{"formula": "intermetallic PdAg", "sg": "I41/amd", "xc": "DFT-r2SCAN", "convex hull distance ΔE_hull [meV/atom]": 0.0, "cohesive energy [eV per atom]": 3.56, "DOS at E_F [per eV per atom]": 0.27, "bare Sommerfeld coefficient [mJ/(mol K²)]": 1.26, "crystallographic density D_x [g/cm3]": 11.12}
{"formula": "Mo2Co3Si", "sg": "P63/mmc", "xc": "DFT-r2SCAN", "convex hull distance ΔE_hull [meV/atom]": 34, "cohesive energy [eV per atom]": 5.20, "DOS at E_F [per eV per atom]": 1.00, "bare Sommerfeld coefficient [mJ/(mol K²)]": 14.16, "crystallographic density D_x [g/cm3]": 9.22}
{"formula": "intermetallic HfZn2In", "sg": "P4/mmm", "xc": "DFT-r2SCAN", "convex hull distance ΔE_hull [meV/atom]": 0.0, "cohesive energy [eV per atom]": 3.18, "DOS at E_F [per eV per atom]": 0.30, "bare Sommerfeld coefficient [mJ/(mol K²)]": 2.84, "crystallographic density D_x [g/cm3]": 9.93, "DFT+SOC formation energy [eV per atom]": -0.251}
{"formula": "Ca2MgZn4In3", "sg": "P-4m2", "xc": "DFT-r2SCAN", "convex hull distance ΔE_hull [meV/atom]": 97, "cohesive energy [eV per atom]": 2.19, "DOS at E_F [per eV per atom]": 0.40, "bare Sommerfeld coefficient [mJ/(mol K²)]": 9.5, "crystallographic density D_x [g/cm3]": 5.27}
{"formula": "intermetallic CoZn4", "sg": "I4/m", "xc": "DFT-r2SCAN", "convex hull distance ΔE_hull [meV/atom]": 40, "cohesive energy [eV per atom]": 2.15, "DOS at E_F [per eV per atom]": 0.14, "bare Sommerfeld coefficient [mJ/(mol K²)]": 1.65, "crystallographic density D_x [g/cm3]": 8.21}
{"formula": "Y3GeSe2", "sg": "Immm", "xc": "DFT-r2SCAN", "convex hull distance ΔE_hull [meV/atom]": 0.0, "cohesive energy [eV per atom]": 5.37, "DOS at E_F [per eV per atom]": 0.27, "bare Sommerfeld coefficient [mJ/(mol K²)]": 3.84, "crystallographic density D_x [g/cm3]": 5.59}
{"formula": "Mg4NiRh", "sg": "P4/mmm", "xc": "DFT-r2SCAN", "convex hull distance ΔE_hull [meV/atom]": 28, "cohesive energy [eV per atom]": 3.07, "DOS at E_F [per eV per atom]": 0.35, "bare Sommerfeld coefficient [mJ/(mol K²)]": 4.98, "crystallographic density D_x [g/cm3]": 4.28}
{"formula": "Nb2VTe4Se2", "sg": "P3m1", "xc": "r2SCAN+rVV10", "convex hull distance ΔE_hull [meV/atom]": 141, "cohesive energy [eV per atom]": 4.35, "DOS at E_F [per eV per atom]": 0.38, "bare Sommerfeld coefficient [mJ/(mol K²)]": 8.01, "crystallographic density D_x [g/cm3]": 6.45, "DFT+SOC formation energy [eV per atom]": -0.585}
{"formula": "Cu2MnS3", "sg": "Cmc21", "xc": "DFT-r2SCAN", "convex hull distance ΔE_hull [meV/atom]": 29, "cohesive energy [eV per atom]": 3.86, "DOS at E_F [per eV per atom]": 0.45, "bare Sommerfeld coefficient [mJ/(mol K²)]": 6.36, "crystallographic density D_x [g/cm3]": 4.22}
{"formula": "mercury tin sulfide (HgSnS)", "sg": "P21/m", "xc": "r2SCAN+rVV10", "convex hull distance ΔE_hull [meV/atom]": 92, "cohesive energy [eV per atom]": 2.68, "DOS at E_F [per eV per atom]": 0.04, "bare Sommerfeld coefficient [mJ/(mol K²)]": 0.27, "crystallographic density D_x [g/cm3]": 7.11, "DFT+SOC formation energy [eV per atom]": -0.235}
{"formula": "intermetallic Mn2RuIr9", "sg": "P4/mmm", "xc": "DFT-r2SCAN", "convex hull distance ΔE_hull [meV/atom]": 4, "cohesive energy [eV per atom]": 6.58, "DOS at E_F [per eV per atom]": 0.76, "bare Sommerfeld coefficient [mJ/(mol K²)]": 21.6, "crystallographic density D_x [g/cm3]": 19.23, "DFT+SOC formation energy [eV per atom]": -0.185}
{"formula": "intermetallic Mg14ZrZn", "sg": "P-6m2", "xc": "DFT-r2SCAN", "convex hull distance ΔE_hull [meV/atom]": 57, "cohesive energy [eV per atom]": 1.93, "DOS at E_F [per eV per atom]": 0.43, "bare Sommerfeld coefficient [mJ/(mol K²)]": 16.0, "crystallographic density D_x [g/cm3]": 2.36}
{"formula": "intermetallic LaPdPt", "sg": "Imma", "xc": "DFT-r2SCAN", "convex hull distance ΔE_hull [meV/atom]": 47, "cohesive energy [eV per atom]": 5.56, "DOS at E_F [per eV per atom]": 0.41, "bare Sommerfeld coefficient [mJ/(mol K²)]": 2.94, "crystallographic density D_x [g/cm3]": 12.22, "DFT+SOC formation energy [eV per atom]": -0.979}
{"formula": "intermetallic BaSr3Ag", "sg": "Pm-3m", "xc": "DFT-r2SCAN", "convex hull distance ΔE_hull [meV/atom]": 30, "cohesive energy [eV per atom]": 2.15, "DOS at E_F [per eV per atom]": 0.82, "bare Sommerfeld coefficient [mJ/(mol K²)]": 9.70, "crystallographic density D_x [g/cm3]": 3.29}
{"formula": "chromium manganese boride (CrMnB)", "sg": "C2/c", "xc": "DFT-r2SCAN", "convex hull distance ΔE_hull [meV/atom]": 60, "cohesive energy [eV per atom]": 4.55, "DOS at E_F [per eV per atom]": 0.39, "bare Sommerfeld coefficient [mJ/(mol K²)]": 2.73, "crystallographic density D_x [g/cm3]": 6.90}
{"formula": "intermetallic Y2Ni5Ga4", "sg": "Fmmm", "xc": "DFT-r2SCAN", "convex hull distance ΔE_hull [meV/atom]": 74, "cohesive energy [eV per atom]": 4.42, "DOS at E_F [per eV per atom]": 0.59, "bare Sommerfeld coefficient [mJ/(mol K²)]": 15.2, "crystallographic density D_x [g/cm3]": 7.22}
{"formula": "Ta5VIr2", "sg": "P-4m2", "xc": "DFT-r2SCAN", "convex hull distance ΔE_hull [meV/atom]": 27, "cohesive energy [eV per atom]": 7.86, "DOS at E_F [per eV per atom]": 0.37, "bare Sommerfeld coefficient [mJ/(mol K²)]": 7.04, "crystallographic density D_x [g/cm3]": 16.92, "DFT+SOC formation energy [eV per atom]": -0.542}
{"formula": "intermetallic Sc5RuIn2", "sg": "Pbam", "xc": "DFT-r2SCAN", "convex hull distance ΔE_hull [meV/atom]": 53, "cohesive energy [eV per atom]": 4.38, "DOS at E_F [per eV per atom]": 0.66, "bare Sommerfeld coefficient [mJ/(mol K²)]": 12.48, "crystallographic density D_x [g/cm3]": 5.36}
{"formula": "intermetallic Ta2VW5", "sg": "I4/mmm", "xc": "DFT-r2SCAN", "convex hull distance ΔE_hull [meV/atom]": 49, "cohesive energy [eV per atom]": 7.62, "DOS at E_F [per eV per atom]": 0.47, "bare Sommerfeld coefficient [mJ/(mol K²)]": 8.88, "crystallographic density D_x [g/cm3]": 17.28, "DFT+SOC formation energy [eV per atom]": -0.064}
{"formula": "Ti2NiPdAu2Al2", "sg": "P-4m2", "xc": "DFT-r2SCAN", "convex hull distance ΔE_hull [meV/atom]": 95, "cohesive energy [eV per atom]": 4.57, "DOS at E_F [per eV per atom]": 0.58, "bare Sommerfeld coefficient [mJ/(mol K²)]": 10.88, "crystallographic density D_x [g/cm3]": 9.72, "DFT+SOC formation energy [eV per atom]": -0.572}
{"formula": "gold gallium telluride (Au2GaTe3)", "sg": "Cc", "xc": "r2SCAN+rVV10", "convex hull distance ΔE_hull [meV/atom]": 67, "cohesive energy [eV per atom]": 3.16, "DOS at E_F [per eV per atom]": 0.38, "bare Sommerfeld coefficient [mJ/(mol K²)]": 5.46, "crystallographic density D_x [g/cm3]": 7.95, "DFT+SOC formation energy [eV per atom]": -0.126}
{"formula": "intermetallic Zr3VCo8", "sg": "R3m", "xc": "DFT-r2SCAN", "convex hull distance ΔE_hull [meV/atom]": 59, "cohesive energy [eV per atom]": 5.13, "DOS at E_F [per eV per atom]": 0.95, "bare Sommerfeld coefficient [mJ/(mol K²)]": 27.0, "crystallographic density D_x [g/cm3]": 8.18}
{"formula": "cesium erbium copper selenide (CsErCuSe3)", "sg": "Cmcm", "xc": "r2SCAN+rVV10", "convex hull distance ΔE_hull [meV/atom]": 27, "DOS at E_F [per eV per atom]": 0.58, "bare Sommerfeld coefficient [mJ/(mol K²)]": 8.28, "crystallographic density D_x [g/cm3]": 5.93, "total magnetic moment μ_tot excluding 4f electrons [μB per formula unit]": 0.00}
{"formula": "intermetallic Ru3Pt5", "sg": "P4/mmm", "xc": "DFT-r2SCAN", "convex hull distance ΔE_hull [meV/atom]": 51, "cohesive energy [eV per atom]": 5.89, "DOS at E_F [per eV per atom]": 1.19, "bare Sommerfeld coefficient [mJ/(mol K²)]": 22.48, "crystallographic density D_x [g/cm3]": 18.15, "DFT+SOC formation energy [eV per atom]": 0.024}
{"formula": "ScAuZn2", "sg": "F-43m", "xc": "DFT-r2SCAN", "convex hull distance ΔE_hull [meV/atom]": 34, "cohesive energy [eV per atom]": 3.09, "DOS at E_F [per eV per atom]": 0.39, "bare Sommerfeld coefficient [mJ/(mol K²)]": 3.68, "crystallographic density D_x [g/cm3]": 9.35, "DFT+SOC formation energy [eV per atom]": -0.508}
{"formula": "LaIr3Si2", "sg": "P6/mmm", "xc": "DFT-r2SCAN", "convex hull distance ΔE_hull [meV/atom]": 25, "cohesive energy [eV per atom]": 6.78, "DOS at E_F [per eV per atom]": 0.31, "bare Sommerfeld coefficient [mJ/(mol K²)]": 4.38, "crystallographic density D_x [g/cm3]": 12.72, "DFT+SOC formation energy [eV per atom]": -0.986}
{"formula": "VRu2Be", "sg": "P4/mmm", "xc": "DFT-r2SCAN", "convex hull distance ΔE_hull [meV/atom]": 0.0, "cohesive energy [eV per atom]": 5.68, "DOS at E_F [per eV per atom]": 0.49, "bare Sommerfeld coefficient [mJ/(mol K²)]": 4.64, "crystallographic density D_x [g/cm3]": 9.03}
{"formula": "BaMg3Cu", "sg": "Pm-3m", "xc": "DFT-r2SCAN", "convex hull distance ΔE_hull [meV/atom]": 70, "cohesive energy [eV per atom]": 2.24, "DOS at E_F [per eV per atom]": 0.33, "bare Sommerfeld coefficient [mJ/(mol K²)]": 3.90, "crystallographic density D_x [g/cm3]": 3.37}
{"formula": "silver tantalum sulfide (AgTaS3)", "sg": "Cmcm", "xc": "DFT-r2SCAN", "convex hull distance ΔE_hull [meV/atom]": 11, "cohesive energy [eV per atom]": 4.74, "DOS at E_F [per eV per atom]": 0.012, "bare Sommerfeld coefficient [mJ/(mol K²)]": 0.15, "crystallographic density D_x [g/cm3]": 6.86, "DFT+SOC formation energy [eV per atom]": -0.794, "experiment": "AgTaS3 (phase not stated): density 6.82 g/cm³ (orthorhombic, layered)"}
{"formula": "lanthanum iron nickel phosphide (LaFeNiP2)", "sg": "I-4m2", "xc": "DFT-r2SCAN", "convex hull distance ΔE_hull [meV/atom]": 0.0, "cohesive energy [eV per atom]": 5.02, "DOS at E_F [per eV per atom]": 0.57, "bare Sommerfeld coefficient [mJ/(mol K²)]": 6.75, "crystallographic density D_x [g/cm3]": 6.35}
{"formula": "La6C3F2", "sg": "C2/m", "xc": "DFT-r2SCAN", "convex hull distance ΔE_hull [meV/atom]": 11, "cohesive energy [eV per atom]": 5.65, "DOS at E_F [per eV per atom]": 0.44, "bare Sommerfeld coefficient [mJ/(mol K²)]": 11.4, "crystallographic density D_x [g/cm3]": 6.32}
{"formula": "intermetallic Sc3HfBi4", "sg": "Cmmm", "xc": "r2SCAN+rVV10", "convex hull distance ΔE_hull [meV/atom]": 50, "cohesive energy [eV per atom]": 4.36, "DOS at E_F [per eV per atom]": 0.33, "bare Sommerfeld coefficient [mJ/(mol K²)]": 6.32, "crystallographic density D_x [g/cm3]": 9.02, "DFT+SOC formation energy [eV per atom]": -0.648}